Calculated properties

tetragonal SrGa3Al (space group I4mm) was studied in DFT-r2SCAN, where its imaginary part of the interband dielectric function at 3 eV equals 25 and its imaginary part of the interband dielectric function at 5 eV equals 4.7.
Within r²SCAN+rVV10 with HSE06 band edges, Al on Sb's site in Cs3Al2Sb3 (space group P21/m) (site 2e at 0.32 0.25 0.46) is found to have an emission linewidth at 300 K for electron capture by the +1 charge state of 0.36 eV.
Within DFT-r2SCAN, hexagonal BaSc2Al2O7 (space group P63/m) (under 4.5 GPa pressure) is found to have a hole conductivity effective mass (directional harmonic mean) of 2.271 m_0, a G_VRH of 72.25 GPa, a Hill Young's modulus E_H of 188.6 GPa, a c11 of 257.4 GPa and a c12 of 126.7 GPa.
Within r²SCAN+rVV10, orthorhombic Cs2HgSe2 (space group Pbam) is found to have a formation energy of -1.05 eV per atom.
Within DFT-r2SCAN, rhombohedral Cd2Zn3S3Se2 (space group R3m) (remark: doubtful) is found to have a lattice thermal conductivity κ_L along c at 300 K of 3.932 W m⁻¹ K⁻¹.
Within MACE-MPA-0 (machine-learned potential), trigonal In2Au2Sn (space group P-3m1) is found to have a frequency of the lowest Γ-point optical mode (negative values denote imaginary frequencies) of 36.27 cm⁻¹.
Within r²SCAN+rVV10, monoclinic KGaI4 (space group P21/c) (remark: without LO-TO splitting) is found to have a highest phonon wavenumber at q = 0 (without LO–TO splitting) of 230 cm⁻¹.
Within DFT-r2SCAN, rhombohedral Mg2Ag4In3 (space group R-3m) is found to have an imaginary part of the interband dielectric function at 0.5 eV of 33, an imaginary part of the interband dielectric function at 0.75 eV of 23, an imaginary part of the interband dielectric function at 1 eV of 26, an imaginary part of the interband dielectric function at 1.25 eV of 36, an imaginary part of the interband dielectric function at 1.5 eV of 37 and an imaginary part of the interband dielectric function at 2 eV of 24.
Within r²SCAN+rVV10, monoclinic CaY2Te4 (space group P2/m) is found to have a ρ of 5.06 g/cm³, an energy relative to competing phases of 13 meV/atom and a cohesive energy per atom of 4.73 eV per atom.
Within r²SCAN with HSE06 band edges, ZrIr3 on AlSb(110) (remark: this method failed its lab check) is found to have an n-type SBH of 1.08 eV and a p-type SBH of 0.49 eV.
Within DFT-r2SCAN, rhombohedral Ba2ZnAl (space group R3m) (remark: doubtful) is found to have a c-axis unscreened plasma energy of 1.724 eV and a ρλ figure of merit for c-axis transport of 45.09 10⁻¹⁶ Ω m².
Within PBEsol+DMFT, PdPt3Se8 (space group R-3) is found to have a largest long-lived d-shell local moment in the paramagnetic state of 0.064 μB, a maximum instantaneous local moment of a d shell of 0.879 μB and a mass enhancement factor of 1.013.
H_i in triclinic Ti2O(PO4)2 (space group P-1) was studied in DFT-HSE06, where its (+/0) CTL above the VBM equals 3.76 eV, its (+/0) CTL below the CBM equals 1.04 eV, its (0/−) CTL above the VBM equals 4.78 eV and its (0/−) CTL below the CBM equals 0.01 eV.
tetragonal La2Rh4Ga3Al (space group P-4m2) was studied in DFT-r2SCAN, where its La-5d N(E_F) per eV per La atom equals 0.53, its La-4f N(E_F) per eV per La atom equals 0.070, its Rh-4d N(E_F) per eV per Rh atom equals 0.33, its Ga-4s N(E_F) per eV per Ga atom equals 0.051, its Ga-4p N(E_F) per eV per Ga atom equals 0.33 and its Al-3p N(E_F) per eV per Al atom equals 0.45.
monoclinic Li2Mg8Ni (space group C2/m) was studied in DFT-r2SCAN, where its first-neighbor distance r(Mg–Ni) equals 2.64 Å and its first-neighbor distance r(Li–Mg) equals 2.81 Å.
Within DFT-r2SCAN, C54 titanium digermanide (-2% biaxial strain parallel to (100)) is found to have a frequency of the lowest Γ-point optical mode (negative values denote imaginary frequencies) of 95.10 cm⁻¹.